Simulation summary

4H-silicon carbide, Ga–vacancy defect pair (Ga_Si–V_C)
functional: DFT (r2SCAN)
(+/0) charge transition level above the VBM: 1.63 eV
(0/-) charge transition level above the VBM: 2.12 eV

Ca3Si8P14 in #14, C incorporated on the P sublattice, at (0.42, 0.68, 0.72) on a 4e lattice site
functional: hybrid DFT (HSE06)
(0/-) charge transition level above the VBM: 0.04 eV
(0/-) charge transition level below the CBM: 1.49 eV

MgAs2 in #98, Te incorporated on the As sublattice
functional: hybrid DFT (HSE06)
(+/0) charge transition level above the VBM: 1.47 eV
(+/0) charge transition level below the CBM: 0.01 eV

ordered GaSb0.75As0.25 in #121, native Sb interstitial
functional: r2SCAN+rVV10 with HSE06 band edges
remark: further charges may be stable
(+/-) charge transition level above the VBM: 0.46 eV
(+/-) charge transition level below the CBM: 0.41 eV

Ba2TeSe2 in #139, Br incorporated on the Se sublattice
functional: r2SCAN+rVV10 with HSE06 band edges
(+/0) charge transition level above the VBM: 0.95 eV
(+/0) charge transition level below the CBM: 1.02 eV

Bi2MgSe4 in #166, F incorporated on the Se sublattice, direct coordinates 0 0 0.3, Wyckoff symbol 6c
functional: r2SCAN+rVV10 with HSE06 band edges
remark: further charges may be stable
(+/-) charge transition level above the VBM: 0.88 eV
(+/-) charge transition level below the CBM: 0.32 eV

ZnBeTe2 in #31, Li incorporated on the Be sublattice
functional: r2SCAN+rVV10 with HSE06 band edges
(0/-) charge transition level above the VBM: 0.06 eV
(0/-) charge transition level below the CBM: 2.51 eV

glassy Ti33.33O66.67 (at.%), interstitial Br, site-averaged
functional: hybrid DFT (HSE06)
remark: this method failed its lab check; a learned potential made the glass
(+/0) charge transition level above the VBM: 3.20 eV
(+/0) charge transition level below the CBM: 1.04 eV
(0/-) charge transition level above the VBM: 1.89 eV
(0/-) charge transition level below the CBM: 2.35 eV
(+/-) charge transition level above the VBM: 2.55 eV
(+/-) charge transition level below the CBM: 1.70 eV

ZrCuSiAs-type LaZnAsO in P4/nmm, C on As's site
functional: hybrid DFT (HSE06)
remark: further charges may be stable
(0/-) charge transition level above the VBM: 0.36 eV
(0/-) charge transition level below the CBM: 0.95 eV

ordered Hf0.5Zr0.5O2 in #7, La–La defect pair (La_Hf–La_Zr), alloy with ordered site occupancy
functional: DFT (r2SCAN)
remark: the host may rearrange around La_Hf–La_Zr(+1)
(+/0) charge transition level above the VBM: 0.02 eV

Mg2CdSeS2 in #36, vacancy on the Cd sublattice
functional: DD-RSH-CAM
(0/-) charge transition level above the VBM: 1.96 eV
(0/-) charge transition level below the CBM: 2.32 eV
(-/2-) charge transition level above the VBM: 2.14 eV
(-/2-) charge transition level below the CBM: 2.14 eV

ordered W0.5Mo0.5S2 in #187, S on the Mo site
functional: hybrid DFT (HSE06)
remark: further charges may be stable
(0/-) charge transition level above the VBM: 0.76 eV
(0/-) charge transition level below the CBM: 0.61 eV

KSb in P21/c, Ge on Sb's site, site 4e at 0.32 0.6 0.29
functional: r2SCAN+rVV10 with HSE06 band edges
(+/0) charge transition level above the VBM: 0.12 eV
(+/0) charge transition level below the CBM: 1.10 eV
(0/-) charge transition level above the VBM: 0.80 eV
(0/-) charge transition level below the CBM: 0.43 eV

perovskite strontium hafnium sulfide in #62, Hf on the Sr site
functional: r2SCAN with HSE06 band edges
remark: further charges may be stable
(2+/0) charge transition level above the VBM: 2.29 eV
(2+/0) charge transition level below the CBM: 0.04 eV

CuAu-ordered Ga2SbAs in P-4m2, Si on Ga's site
functional: hybrid DFT (HSE06)
(+/0) charge transition level above the VBM: 0.66 eV
(+/0) charge transition level below the CBM: 0.00 eV

Al4(P2S6)3 in #5, vacancy on the P sublattice, direct coordinates 0.19 0.19 0.17, Wyckoff symbol 4c
functional: hybrid DFT (HSE06)
(+/-) charge transition level above the VBM: 1.77 eV
(+/-) charge transition level below the CBM: 1.44 eV